At the DFT (r2SCAN) level, SrB2S4 [No. 66] shows a modulus of rigidity of 28.8 GPa, a Young's modulus E of 72.1 GPa, a Poisson ratio of 0.25, a theoretical density of 2.87 g/cm^3, an inverse volume compressibility of 46.0 GPa and a universal anisotropy index A^U of 1.0.